Simulation summary

1. CsCl-type TaMo, on the lattice of WMo: EAM (force field) bulk modulus B_0 263 GPa
2. BN (P-6m2), at 1.5 GPa: rev-vdW-DF2 bulk modulus B_0 152 GPa [expt.: BN (cubic, F-43m) at ambient pressure: bulk modulus = 387 GPa]
3. NbPdP₈ (P1̄): r²SCAN bulk modulus B_0 61 GPa
4. Ba₂Sr₂Ti₃GeO₁₂ (R3̄m): r²SCAN bulk modulus B_0 158 GPa
5. ordered Sc₀.₅Ga₀.₅N (R3̄m), +1% biaxial strain in the (0001) plane: PBEsol bulk modulus B_0 205 GPa
6. B3 AlP: PBEsol bulk modulus B_0 87 GPa [expt.: bulk modulus = 95 GPa]
7. ScY₂GaN₄ (R3̄m): PBEsol bulk modulus B_0 188 GPa
8. ZrAl₃ (Pm3̄m), on the lattice of ZrIr3: PBEsol bulk modulus B_0 162 GPa